Simulation summary

## Ag3PSe4 [I-42m]
r2SCAN + spin-orbit coupling results
remark: The undoped crystal's own electrons and holes change the coefficient by 10 μV/K or more up to 10¹⁸ per cm³ at 600 K and up to 10¹⁹ at 900 K, and the second set's often at heavier doping and lower temperature too. Those values, of which some even have their sign reversed, hang on the gap, and on giving electrons and holes the same relaxation time. r2SCAN usually makes a gap too narrow. HSE06 gives these bands a gap of 1.29 eV
thermoelectric power of the undoped crystal at 600 K with density-of-states scattering: -475 μV K⁻¹
thermoelectric power of the undoped crystal at 900 K with density-of-states scattering: -291 μV K⁻¹

## NbNi2Al8 [Immm]
optB88-vdW results
remark: doubtful: the average over energy may be far from the value at the Fermi level itself, and can even change the other way
electronic DOS in a window of about ±0.4 eV centered on the Fermi energy: 0.317 states/eV per atom

## Y₄Ag₃In [R-3m]
r²SCAN results
average volume of yttrium atoms by Bader partitioning: 17.5 Å³
average volume of silver atoms by Bader partitioning: 30.8 Å³
average volume of indium atoms by Bader partitioning: 34.3 Å³

## Fe4CoPt3 [I4/mmm]
r²SCAN results
plasma frequency: 5.88 eV
square root of the mean-square Fermi velocity: 4.54 ×10⁵ m/s
ρ0λ product: 8.83 ×10⁻¹⁶ Ω m²
minimum unscreened plasma frequency: 5.51 eV
max. plasma freq.: 6.06 eV
ρλ product along the best axis: 7.52 ×10⁻¹⁶ Ω m²

## Y2RuPdAl4 [Amm2]
r²SCAN results
hyperbolic bandwidth: 0.00 eV
avg. Im ε_inter for λ from 800 to 2500 nm: 33

## Al2B3N5 [R3m], at 5 GPa
GGA-PBEsol results
lowest zone-center optical phonon frequency (negative if imaginary): 132.7 1/cm
κl,avg (300 K): 98.18 W/mK
κ_lat ⊥ c at 300 K: 123.1 W/mK
directionally averaged lattice thermal conductivity at 300 K without isotope scattering: 102.9 W/mK

## HfTaP [Pnma]
r²SCAN results
44 component of the elastic stiffness tensor in Voigt notation: 139 GPa
55 component of the elastic stiffness tensor in Voigt notation: 87.5 GPa
66 component of the elastic stiffness tensor in Voigt notation: 148 GPa

## Sc₂W₂BC₂ [P1], -0.8% equibiaxial strain in (001)
HSE03 results
theoretical energy band gap: 0.00 eV

## BaMn₂Bi₂ [I4/mmm], pressurized to 1 GPa
GGA-PBEsol results
lowest zone-center optical phonon frequency (negative if imaginary): 45.81 1/cm

## defect chalcopyrite zinc gallium selenide [I-4], Se on the Zn site (Se_Zn)
r2SCAN with HSE06 band edges results
transition level ε(-1/-2) measured from the VBM: 1.87 eV
transition level ε(-1/-2) measured down from the CBM: 0.65 eV

## iron(II) dithionate (FeS₂O₆) [P-1]
r2SCAN+U results
band gap pressure coefficient: -18.6 meV/GPa
theoretical hydrostatic deformation potential of the gap (dE_g/dlnV): 0.57 eV
theoretical volume deformation potential of the minimum direct band gap: 0.56 eV
slope of ln(magnetic moment) vs. ln(volume): 0.01
bulk modulus −V(∂P/∂V): 30.7 GPa

## SiGe [F-43m], C migration by the interstitial mechanism, ordered zinc-blende, charge 0
r²SCAN results
ΔEm for 3D migration: 0.87 eV

## Rb4Ag2BiAs [Amm2]
r2SCAN+rVV10 results
E above hull: 7 meV atom⁻¹
crystal binding energy relative to isolated atoms: 2.33 eV per atom
calculated density: 4.94 g cm⁻³
energy of formation including the spin-orbit interaction: -0.413 eV per atom

## FeGaO₄ [I4₁md], -1.6% equibiaxial strain in (001)
HSE results
theoretical energy band gap: 0.76 eV

## Rb₂Te₃ [Pnma]
r2SCAN+rVV10 results
m*h,a: 0.97 m₀
m*h,∥c: 1.1 m₀
mh* (∥ b): 7.4 m₀

## La₂Pd₉Ag [P4/mmm]
r²SCAN results
avg. Im ε_inter for λ from 800 to 2500 nm: 21

## LaFe₉Si₄(114) surface [I4/mcm]
r²SCAN results
surface formation energy: 1.92 J m-2

## NiFe₂(PO₄)₃ [R-3c]
r2SCAN+U results
remark: may be too low, without LO-TO splitting
maximum phonon wavenumber: 1058 1/cm

## Ge₀.₆₂₉Pb₀.₃₇₁Te [Fm-3m], random substitutional alloy
r2SCAN+rVV10 results
remark: The cell didn't keep the structure that is given, since the atoms of one kind of site moved 0.16 Å together, so its values are those of a distorted form
mean Pb–Te bond distance in the given structure: 3.22 Å
mean Ge–Te bond distance in the given structure: 3.08 Å

## PdPtAuIn [F-43m]
r²SCAN results
electronic DOS at the Fermi energy: 0.37 per eV per atom

## 1L MoSe₂–a-Hf₀.₈Mg₀.₂O₁.₈ interface
r2SCAN with hybrid band edges results
remark: a learned potential made the glass; this method failed its lab check
conduction-edge offset (Hf₀.₈Mg₀.₂O₁.₈ minus MoSe₂): 2.124 eV
valence-edge offset (barrier for holes from MoSe₂ into Hf₀.₈Mg₀.₂O₁.₈): 2.266 eV

## CuMgP2O7 [P-1], at 300 K
r²SCAN results
heat-carrier mean free path (median): 33 nm
median group velocity of heat-carrying phonons: 3.6 km s⁻¹
median relaxation time of heat-carrying phonons: 7.3 ps

## Fe₃S₈ [R-3]
r²SCAN results
K0: 107 GPa

## sodium manganese silicate (Na₂MnSiO₄) [Pc]
r2SCAN+U results
E above hull: 0.0 meV atom⁻¹
calculated density: 3.06 g cm⁻³

## Sn3SSe2Te3 [P3m1], on the lattice of Pt3SSe2Te3
DFT-LDA results
remark: doubtful
electronic DOS in a window of about ±0.2 eV centered on the Fermi energy: 0.394 states/eV per atom

## Rb₂SeBr₂Cl₄ [I4/mmm]
r2SCAN+rVV10 results
cell volume per atom: 28.8 Å^3/atom

## α-germanium selenide, N replacing Se (N_Se)
HSE results
ZPL (e⁻ capture at q = 0): 1.17 eV
relaxation energy for electron capture in charge state 0: 0.35 eV
average phonon energy for electron capture in charge state 0: 36 meV
lower bound on the HR factor for electron capture at charge 0: 9.7
classical barrier for electron capture by multiphonon emission at a center of charge 0: 0.49 eV
Eem (radiative e⁻ capture, initial charge 0): 0.82 eV

## PuHfF₇ [P2₁]
r²SCAN results
E above hull: 43 meV atom⁻¹
crystal binding energy relative to isolated atoms: 5.84 eV per atom
calculated density: 6.13 g cm⁻³
energy of formation including the spin-orbit interaction: -4.068 eV per atom

## BaPdAs2 [Cmcm], (001) surface, ending in BaPdAs2 over BaPdAs2
r²SCAN results
electron work function: 3.43 eV

## Y5Sn3 [I4/mcm]
r²SCAN results
ρ × λ (worst axis): 79.6 ×10⁻¹⁶ Ω m²
spin polarisation of the current: -18 %

## TlCu₃S₂ [P-3m1]
HSE results
theoretical energy band gap: 1.73 eV

## Ba₂Pd₁₂As₇ [P-3]
r²SCAN results
EFG tensor eigenvalue Vzz for Ba: 2.21 ×10²¹ V/m²
η of the EFG at Ba: 0.00
magnitude of CQ(Ba): 12.6 MHz
highest ν_NQR(Ba): 6.31 MHz